{"compound": "GaSb", "method": "MS2", "cell volume V [Å³]": 228.5, "number of formula units Z": 4, "volume per atom [Å³]": 28.57}
{"compound": "MgRh2Al", "space_group": "P4/mmm", "method": "DFT (LDA)", "volume of the unit cell (Z = 1) [Å³]": 53.69, "volume per atom [Å³]": 13.42}